According to AM05, MgCu2-type YNi2 has a unit cell volume of 353.0 Å³, a number of formula units Z of 8 and a volume per atom of 14.71 Å³. At the r2SCAN+rVV10 level, In2SbP (space group P-4m2) shows a unit cell volume (8 atoms) of 238.4 Å³ and a volume per atom of 29.80 Å³. According to MACE-MPA-0 (machine-learned potential), IrCu2 (space group I4/mmm) has a unit cell volume of 77.70 Å³ and a number of formula units Z of 2. At the DFT-PBE level, GaHg (space group P213) shows a unit cell volume of 186.0 Å³ and a number of atoms in the cell of 8. At the PBE+U level, cubic BaTiO3 (space group Pm-3m) shows a unit cell volume (5 atoms) of 66.23 Å³ and a volume per atom of 13.25 Å³. At the SevenNet-0 (machine-learned potential) level, rutile-type IrO2 shows a unit cell volume (Z = 2) of 65.99 Å³. At the DFT-PBE level, Ti3NbSi4 (space group Pmmm) shows a unit cell volume of 120.6 Å³, a number of formula units Z of 1 and a volume per atom of 15.07 Å³. According to DFT-PBE, TiGe (space group P6_3/mmc) has a unit cell volume (Z = 2) of 86.81 Å³. According to DFT-r2SCAN, AlPaBr8 (space group P1) has a unit cell volume of 363.5 Å³, a number of formula units Z of 1 and a volume per atom of 36.35 Å³. According to MACE-MPA-0 (machine-learned potential), RbNbNCl (space group P-6m2) has a unit cell volume of 144.3 Å³ and a number of formula units Z of 2. At the DFT-PBEsol level, ScPt2Zn2Ga2 (space group R-3m) shows a unit cell volume (hexagonal axes, 21 atoms) of 336.7 Å³. At the r2SCAN+rVV10 level, Rb2Fe3Te4 (space group P2) shows a unit cell volume of 268.3 Å³ and a number of atoms in the cell of 9. At the r2SCAN+rVV10 level, RbBiO3 (space group Cmmm) shows a unit cell volume (20 atoms) of 312.8 Å³ and a volume per atom of 15.64 Å³. According to DFT-r2SCAN, TiZrGeSi3 (space group C222) has a unit cell volume of 378.5 Å³ and a number of atoms in the cell of 24. According to r2SCAN+rVV10, CsRbB2Cl8 (space group P-3) has a unit cell volume of 329.4 Å³ and a number of atoms in the cell of 12. According to rev-vdW-DF2, HgCTe2 (space group R3m) has a unit cell volume (hexagonal axes) of 288.7 Å³, a number of formula units Z of 3 and a volume per atom of 24.05 Å³. According to r2SCAN+rVV10, SbNbO4 (space group I4_1/a) has a unit cell volume of 300.5 Å³ and a number of formula units Z of 4. At the DFT-r2SCAN level, Ca3In2O6 (space group Pbam) shows a unit cell volume (44 atoms) of 585.2 Å³. At the DFT-r2SCAN level, Bi12HfO20 (space group P1) shows a unit cell volume of 550.4 Å³ and a number of atoms in the cell of 33. At the r2SCAN+D3(BJ) level, Mg2V2O7 (space group C2/m) shows a unit cell volume of 262.1 Å³ and a number of formula units Z of 2. According to DFT-r2SCAN, HfCrCo (space group Amm2) has a unit cell volume (Z = 8) of 349.9 Å³. According to DFT-r2SCAN, TaRuFe4 (space group F-43m) has a unit cell volume (Z = 4) of 313.0 Å³. According to r2SCAN+rVV10, LiBaYO3 (space group Cmcm) has a unit cell volume of 347.0 Å³, a number of atoms in the cell of 24 and a volume per atom of 14.46 Å³. At the DFT-PBEsol level, BeCdSe2 (space group P-4m2) shows a unit cell volume (Z = 1) of 88.06 Å³.